Calculated properties

Q: What does r2SCAN+rVV10 give for rhombohedral MoIn₂₆P₂₆Cl (R3m, No. 160)?
A: The unit cell volume (hexagonal axes) is 4149 Å³ and the number of formula units Z is 3.

Task: estimate the DFT-r2SCAN result for TiAgZnGa (P4mm).
Answer: unit-cell volume (Z = 1) 62.52 Å³